DFT results

crystal & space group & system & method & result \\
\hline
tetragonal HfCuGe$_2$(100) surface & P4/nmm, tetragonal & terminated by HfCuGe$_2$ over HfCuGe$_2$ & DFT-r2SCAN & vacuum work function 4.5 eV \\
monoclinic Co$_3$IrTe$_8$ & C2/m, monoclinic & - & r²SCAN+rVV10 & Fermi-level density of states g(E$_F$) in the presence of SOC 0.48 per eV per atom \\